DFT results

Ti<sub>3</sub>MoAl<sub>2</sub> (space group No. 164), uniaxial ε_[0001] = +1.5%, ε<sub>⊥</sub> = 0 / PET-OMAD-S (machine-learned potential) / energy relative to the unstrained cell: 2.527 meV/atom / uniaxial stress, positive in tension: 3.441 GPa
Ba<sub>2</sub>Ag<sub>3</sub>Zn<sub>2</sub> (space group No. 63) / r²SCAN / field gradient Vzz (Zn): -3.05 ×10²¹ V/m² / field gradient's asymmetry (Zn): 0.84 / quadrupole coupling size (Zn): 8.98 MHz / highest NQR line (Zn): 2.44 MHz
Ag<sub>2</sub>ZnSiSSe<sub>3</sub> (space group No. 8) / GGA-PBEsol / lowest optical phonon at the zone centre (negative if imaginary): 39.22 cm⁻¹
YScNiRh (space group F-43m) / r²SCAN / electrons per atom (filled shells, Y 4d): 2.3 / band centre from the Fermi level (filled shells, Y 4d): -2.55 eV / electrons per atom (filled shells, Sc 3d): 1.7 / band centre from the Fermi level (filled shells, Sc 3d): -2.24 eV / electrons per atom (filled shells, Ni 3d): 8.9 / band centre from the Fermi level (filled shells, Ni 3d): -1.82 eV
Au<sub>8</sub>Zn<sub>3</sub>Ga<sub>2</sub> (space group No. 65) / r²SCAN / nearest neighbours (Au–Ga): 2.60 Å / nearest neighbours (Au–Zn): 2.64 Å
Ho<sub>3</sub>Ir (space group No. 62) / r²SCAN / elastic constant (C44): 13.4 GPa / elastic constant (C55): 35.7 GPa / elastic constant (C66): 37.6 GPa
NiV<sub>5</sub>S<sub>8</sub> (space group No. 216) / r²SCAN / net moment: 0.64 μB/atom
1L-Mo<sub>x</sub>W<sub>1−x</sub>S<sub>2</sub> (x = 0.5)/1L-WSi<sub>2</sub>N<sub>4</sub> / r2SCAN+rVV10 / binding energy: 20.44 meV/Å² / spacing: 3.324 Å / interface dipole: 0.128 eV
HfTi<sub>2</sub>S<sub>2</sub>Se<sub>4</sub> (space group No. 156) / r2SCAN+D3(BJ) / energy of formation: -1.48 eV/atom
Rb₄AcPa₃O₁₂ (space group #229) / r²SCAN / interband ε2 (3 eV): 0.16 / interband ε2 (5 eV): 2.4
AgMgGaF<sub>6</sub> (space group No. 163) / r²SCAN / energy above hull: 28 meV/atom / cohesive energy: 4.23 eV/atom / density: 4.35 g/cm³
ThNI (space group No. 129), at a temperature of 600 K / r2SCAN+rVV10 / cubic forces at classical thermal displacements percent of harmonic: 17 / four phonon percent of heat carrying phonons scattering: 19 / tunnelling percent of conductivity: 2